* HfIrCoAl in F-43m: PET-OMat-S (machine-learned potential) ΔE_f -0.8 eV/atom
* RhSbO4 in No. 109: DFT (r2SCAN) ΔE_f -1.3 eV/atom
* ZnPuPO in No. 166: DFT (r2SCAN) ΔE_f -1.9 eV/atom
* Mn3MoO6 in R-3: DFT (r2SCAN) ΔE_f -2.1 eV/atom
* CrHfZrSe in No. 38, 1/1 superlattice: DFT (r2SCAN) (remark: doubtful: a missing or small moment may come from starting with too little spin, or none) ΔE_f -0.3 eV/atom
* CH7CuN9 in No. 15: r2SCAN+rVV10 ΔE_f 0.0 eV/atom
* RaHfTe3 in Pnma: r2SCAN+rVV10 ΔE_f -1.3 eV/atom
* NbTl3Se4 in No. 217: r2SCAN+rVV10 ΔE_f -0.7 eV/atom
* RuNiYGe2 in No. 119: DFT (r2SCAN) ΔE_f -0.7 eV/atom
* Nb15Ga in Pm-3m, no spin: DFT (r2SCAN) ΔE_f 0.0 eV/atom
* Zn2BaSi in No. 166: hybrid DFT (HSE06) ΔE_f -0.1 eV/atom
* NiSc2 in No. 227: DFT (r2SCAN) ΔE_f -0.3 eV/atom
* Ga12PoS11 in No. 156: HSE06+D3 ΔE_f -0.7 eV/atom
* TiMoTaC3 in C2/c: DFT (r2SCAN) ΔE_f -0.6 eV/atom
* Au2NiLa6N in No. 14: DFT (r2SCAN) ΔE_f -0.7 eV/atom
* Nb5BaO8 in No. 83: r2SCAN+D3(BJ) ΔE_f -2.7 eV/atom